Computed values

compound & symmetry & case & theory & result \\
\hline
tetragonal Sr2HfPbSe6 (strontium hafnium lead selenide) & P4mm, no. 99 & - & DFT-PBEsol & ΔHf -1.0 eV atom⁻¹ \\
rhombohedral LuCuO2 (lutetium copper oxide) & R-3m, no. 166 & 300 K & DFT-r2SCAN & single-grain lattice thermal conductivity κl (a axis, 100 nm grain) 8.8 W/(m·K); b-axis lattice thermal conductivity of a single 100 nm grain 8.8 W/(m·K); lattice contribution to the thermal conductivity along c within one grain of size 100 nm 9.3 W/(m·K) \\
NaLi2SeCl & I4mm & - & LAK & volume per atom 22 Å^3/atom \\
hexagonal intermetallic Sc3Rh2PdSn3 & P-62m, no. 189 & - & DFT-r2SCAN & intensity reflection coefficient at 450 nm 46 %; intensity reflection coefficient at 550 nm 48 %; intensity reflection coefficient at 633 nm 52 %; intensity reflection coefficient at 650 nm 52 % \\